Computed values

Calculations on monoclinic Zn2ZrTiN4 (Pc) with r²SCAN with the gap of HSE06, with independent particles yield an imaginary refractive index k of the film at 248 nm of 1.34 and a 248 nm refractive index (RI) of the film of 2.87.